Computed values

* ordered In₀.₅Ga₀.₅S in #140: HSE06 + spin-orbit coupling ratio of a-axis electrical conductivity to relaxation time at 300 K without doping 0.61 ×10¹⁸ per Ω m s, ratio of a-axis electrical conductivity to relaxation time at 600 K without doping 1.7 ×10¹⁸ per Ω m s, ratio of a-axis electrical conductivity to relaxation time at 900 K without doping 3.1 ×10¹⁸ per Ω m s, undoped conductivity σ along lattice vector c divided by scattering time τ at 300 K 2.9 ×10¹⁸ per Ω m s, undoped conductivity σ along lattice vector c divided by scattering time τ at 600 K 8.8 ×10¹⁸ per Ω m s, undoped conductivity σ along lattice vector c divided by scattering time τ at 900 K 17 ×10¹⁸ per Ω m s
* PdTbAs in #62: r2SCAN + spin-orbit coupling (remark: The undoped crystal's own electrons and holes change the coefficient by 10 μV/K or more up to 10¹⁹ per cm³ at 300 K, up to 10²⁰ at 600 K and up to 10²⁰ at 900 K, and the second set's often at heavier doping and lower temperature too. Those values, of which some even have their sign reversed, hang on the overlap, and on giving electrons and holes the same relaxation time. r2SCAN can close a real gap. In the DFT code and without spin-orbit coupling, HSE06 gives these bands no gap) ratio of a-axis electrical conductivity to relaxation time at 300 K without doping 1.1 ×10¹⁸ per Ω m s, ratio of a-axis electrical conductivity to relaxation time at 600 K without doping 2.6 ×10¹⁸ per Ω m s, ratio of a-axis electrical conductivity to relaxation time at 900 K without doping 4.5 ×10¹⁸ per Ω m s, undoped electrical conductivity over relaxation time along the b axis at 300 K 5.7 ×10¹⁸ per Ω m s, undoped electrical conductivity over relaxation time along the b axis at 600 K 13 ×10¹⁸ per Ω m s, undoped electrical conductivity over relaxation time along the b axis at 900 K 21 ×10¹⁸ per Ω m s
* SnBeAg₂S₄ in #121: HSE06 + spin-orbit coupling 900 K conductivity-to-relaxation-time ratio (undoped) 0.0010 ×10¹⁸ per Ω m s
* Ru₂Ge₃ in #116: HSE06 + spin-orbit coupling ratio of a-axis electrical conductivity to relaxation time at 600 K without doping 0.0038 ×10¹⁸ per Ω m s, ratio of a-axis electrical conductivity to relaxation time at 900 K without doping 0.081 ×10¹⁸ per Ω m s, undoped conductivity σ along lattice vector c divided by scattering time τ at 600 K 0.0090 ×10¹⁸ per Ω m s, undoped conductivity σ along lattice vector c divided by scattering time τ at 900 K 0.19 ×10¹⁸ per Ω m s
* Sb₂AsS₂ in #12: HSE06 + spin-orbit coupling 300 K conductivity-to-relaxation-time ratio (undoped) 1.5e-05 ×10¹⁸ per Ω m s, 600 K conductivity-to-relaxation-time ratio (undoped) 0.012 ×10¹⁸ per Ω m s, 900 K conductivity-to-relaxation-time ratio (undoped) 0.14 ×10¹⁸ per Ω m s
* In₄CuAg₃Te₈ in #81: HSE06 + spin-orbit coupling ratio of a-axis electrical conductivity to relaxation time at 600 K without doping 0.0017 ×10¹⁸ per Ω m s, ratio of a-axis electrical conductivity to relaxation time at 900 K without doping 0.037 ×10¹⁸ per Ω m s, undoped conductivity σ along lattice vector c divided by scattering time τ at 600 K 0.0017 ×10¹⁸ per Ω m s, undoped conductivity σ along lattice vector c divided by scattering time τ at 900 K 0.035 ×10¹⁸ per Ω m s
* Sr2Ca2BiSbO in I4mm: HSE06 + spin-orbit coupling 600 K conductivity-to-relaxation-time ratio (undoped) 0.00052 ×10¹⁸ per Ω m s, 900 K conductivity-to-relaxation-time ratio (undoped) 0.017 ×10¹⁸ per Ω m s
* Cu3AsS4 in I-42m: HSE06 + spin-orbit coupling 600 K conductivity-to-relaxation-time ratio (undoped) 0.0076 ×10¹⁸ per Ω m s, 900 K conductivity-to-relaxation-time ratio (undoped) 0.15 ×10¹⁸ per Ω m s
* Sn₂ZnMgAs₄ in #82: HSE06 + spin-orbit coupling 600 K conductivity-to-relaxation-time ratio (undoped) 0.00038 ×10¹⁸ per Ω m s, 900 K conductivity-to-relaxation-time ratio (undoped) 0.014 ×10¹⁸ per Ω m s
* CuYbSb in #194: r2SCAN + spin-orbit coupling (remark: The undoped crystal's own electrons and holes change the coefficient by 10 μV/K or more up to 10²¹ per cm³ at 300 K, up to 10²¹ at 600 K and up to 10²¹ at 900 K, and the second set's often at heavier doping and lower temperature too. Those values, of which some even have their sign reversed, hang on the overlap, and on giving electrons and holes the same relaxation time. r2SCAN can close a real gap) 300 K conductivity-to-relaxation-time ratio (undoped) 75 ×10¹⁸ per Ω m s, 600 K conductivity-to-relaxation-time ratio (undoped) 110 ×10¹⁸ per Ω m s, 900 K conductivity-to-relaxation-time ratio (undoped) 140 ×10¹⁸ per Ω m s
* InAgGeSe₄ in #82: r2SCAN + spin-orbit coupling ratio of a-axis electrical conductivity to relaxation time at 900 K without doping 0.0015 ×10¹⁸ per Ω m s, undoped conductivity σ along lattice vector c divided by scattering time τ at 900 K 0.00092 ×10¹⁸ per Ω m s
* InBiS₃ in #11: r2SCAN + spin-orbit coupling (remark: The undoped crystal's own electrons and holes change the coefficient by 10 μV/K or more up to 10¹⁸ per cm³ at 900 K, and the second set's often at heavier doping and lower temperature too. Those values hang on the gap, and on giving electrons and holes the same relaxation time. r2SCAN usually makes a gap too narrow. HSE06 gives these bands a gap of 1.39 eV) 600 K conductivity-to-relaxation-time ratio (undoped) 0.00023 ×10¹⁸ per Ω m s, 900 K conductivity-to-relaxation-time ratio (undoped) 0.013 ×10¹⁸ per Ω m s
* Ir₅Mg₂SiB₂ in #127: HSE06 + spin-orbit coupling 300 K conductivity-to-relaxation-time ratio (undoped) 290 ×10¹⁸ per Ω m s, 600 K conductivity-to-relaxation-time ratio (undoped) 290 ×10¹⁸ per Ω m s, 900 K conductivity-to-relaxation-time ratio (undoped) 290 ×10¹⁸ per Ω m s
* Cs2Pd3S4 in Fmmm: r2SCAN + spin-orbit coupling (remark: The undoped crystal's own electrons and holes change the coefficient by 10 μV/K or more up to 10¹⁸ per cm³ at 900 K, and the second set's often at heavier doping and lower temperature too. Those values hang on the gap, and on giving electrons and holes the same relaxation time. r2SCAN usually makes a gap too narrow. HSE06 gives these bands a gap of 2.35 eV) 900 K conductivity-to-relaxation-time ratio (undoped) 0.0014 ×10¹⁸ per Ω m s
* PdAs₂F₁₂ in #2: r2SCAN + spin-orbit coupling (remark: The undoped crystal's own electrons and holes change the coefficient by 10 μV/K or more up to 10¹⁹ per cm³ at 600 K and up to 10²⁰ at 900 K, and the second set's often at heavier doping and lower temperature too. Those values, of which some even have their sign reversed, hang on the gap, and on giving electrons and holes the same relaxation time. r2SCAN usually makes a gap too narrow. HSE06 gives these bands a gap of 2.97 eV; The holes are so heavy that they may hop rather than move in bands, which the calculation assumes) 600 K conductivity-to-relaxation-time ratio (undoped) 0.0011 ×10¹⁸ per Ω m s, 900 K conductivity-to-relaxation-time ratio (undoped) 0.028 ×10¹⁸ per Ω m s
* ordered Mg₀.₂₅Cd₀.₇₅O in #65: r2SCAN + spin-orbit coupling (remark: The undoped crystal's own electrons and holes change the coefficient by 10 μV/K or more up to 10¹⁸ per cm³ at 600 K and up to 10¹⁹ at 900 K, and the second set's often at heavier doping and lower temperature too. Those values, of which some even have their sign reversed, hang on the gap, and on giving electrons and holes the same relaxation time. r2SCAN usually makes a gap too narrow. HSE06 gives these bands a gap of 1.33 eV) ratio of a-axis electrical conductivity to relaxation time at 300 K without doping 0.00013 ×10¹⁸ per Ω m s, ratio of a-axis electrical conductivity to relaxation time at 600 K without doping 0.064 ×10¹⁸ per Ω m s, ratio of a-axis electrical conductivity to relaxation time at 900 K without doping 0.61 ×10¹⁸ per Ω m s, undoped electrical conductivity over relaxation time along the b axis at 300 K 0.00016 ×10¹⁸ per Ω m s, undoped electrical conductivity over relaxation time along the b axis at 600 K 0.069 ×10¹⁸ per Ω m s, undoped electrical conductivity over relaxation time along the b axis at 900 K 0.63 ×10¹⁸ per Ω m s